compound & space group & case & method & remark & result \\
\hline
Fm-3m DyH2(111) on Fm-3m HfO2(111) & - & - & r2SCAN+rVV10 & - & shortest distance across 2.16 Å; interface dipole -0.54 eV \\
In$_2$BaAs$_2$ & P2/m & at 600 kelvin & r2SCAN+rVV10 & - & frequency below which heat is carried in 100 nm grains (50%) 46 cm-1; frequency below which heat is carried in 100 nm grains (90%) 93 cm-1 \\
In$_4$SrGe$_2$ & Cmmm & - & DFT-r2SCAN & - & electrons per atom (filled shells, Ge 4p) 3.0; band centre from the Fermi level (filled shells, Ge 4p) -2.82 eV \\
C4H9NO2 & C2/c & - & r2SCAN+rVV10 & - & field gradient Vzz (N) 2.32 ×10²¹ V/m²; field gradient's asymmetry (N) 0.08; quadrupole coupling size (N) 1.15 MHz; highest NQR line (N) 0.882 MHz \\
NiH$_2$P$_2$O$_6$·6H$_2$O & P2$_1$/c & - & DFT-HSE06 & - & sizes of the largest moments within atomic spheres (Ni) 1.74 μB \\
K$_2$CsOCl & P4/mmm & - & r2SCAN+rVV10 & - & electron density of states mass 0.44 m_e; effective density of conduction states at 300 K 7.3e+18 per cm³; distance to the next conduction band 1.12 eV; hole mass 0.99 m_e; hole density of states mass 3.3 m_e; effective density of valence states at 300 K 1.5e+20 per cm³ \\
Ac3Si2S8I & C2/c & Si vacancy & DFT-HSE06 & further charges may be stable & transition level above valence band (+4/+2) 0.14 eV; transition level below conduction band (+4/+2) 3.87 eV; transition level above valence band (+2/0) 1.50 eV; transition level below conduction band (+2/0) 2.50 eV; transition level above valence band (0/-2) 1.92 eV; transition level below conduction band (0/-2) 2.09 eV \\
Y$_3$GdO$_6$ & C2 & - & DFT-r2SCAN & - & rms displacement along one axis at 298 K (Gd) 0.062 Å; rms displacement along one axis at 298 K (Y) 0.063 Å; rms displacement along one axis at 298 K (O) 0.075 Å \\
C$_8$H$_{24}$Br$_2$N$_4$ & P2$_1$/c & - & r2SCAN+rVV10 shifted to the HSE06 gap & - & onset of direct absorption at 1 per μm 6.31 eV; calculated onset above band gap 0.09 eV; onset of direct absorption at 10 per μm 6.65 eV; direct absorption at 589 nm 0.00 per μm; efficiency of an ideal solar cell 0.5 μm thick by direct absorption 0.0 % \\
Zn2Ge2P3Bi & C2 & - & N12-SX & - & calculated smallest direct gap 1.368 eV \\
AuYSrTeSe$_2$ & Cmcm & - & r2SCAN+rVV10 & - & energy above hull 110 meV/atom; cohesive energy 4.58 eV/atom; density 6.66 g/cm³; formation energy with spin-orbit coupling -1.570 eV/atom \\
CsSc2SnTe2 & P-3m1 & - & DFT-r2SCAN & - & energy of formation -1.10 eV/atom \\